Simulation summary

r²SCAN predicts that a (301) slab of LuHO (Pnma, orthorhombic) has a surface energy of 0.99 J/m2.

r²SCAN predicts that a (100) slab of KYSe2O6 (Pnma, orthorhombic) (Se-terminated, with O, 2 O and Y beneath) has a surface energy of 0.36 J/m2.

r²SCAN predicts that the (01-13) surface of LiSr2HgSnBi (P3m1) has a surface energy of 0.69 J/m2.

r²SCAN gives a (310) slab of spinel Ga2ZnO4 (Fd-3m, cubic) (remark: may be polar) a surface energy of 1.60 J/m2.

r²SCAN+rVV10 gives the (001) surface of PbS3 (P21/m) a surface energy of 0.18 J/m2.

r²SCAN gives the (001) surface of LaBi (Fm-3m) a surface energy of 0.51 J/m2.

r²SCAN+rVV10 predicts that a (101) slab of MgIn intermetallic (P4/mmm, tetragonal) has a surface energy of 0.65 J/m2.

r²SCAN predicts that a (11-1) slab of manganese nickel aluminum antimonide Mn8Ni9Al18Sb (C2/m, monoclinic) has a surface energy of 1.35 J/m2.

In experiments on CaF2 (Fm-3m), the surface energy is 0.45 J/m² (298 K). r²SCAN gives a (110) slab of α-CaF2 (CaF2-terminated, with CaF2 beneath) a surface energy of 0.74 J/m2.

r²SCAN gives a (100) slab of ZnCN2 (I-42d, tetragonal) (Zn-terminated, with CN2 beneath) a surface energy of 0.68 J/m2.

r²SCAN+rVV10 predicts that the (111) surface of Cd2SbAs (P21/c) has a surface energy of 0.56 J/m2.

As measured, Si3N4 (phase not stated) has a mean surface energy of 1.8 J/m² (clean powder surface). r²SCAN gives a (110) slab of Si3N4 (Pmn21, orthorhombic) a surface energy of 2.37 J/m2.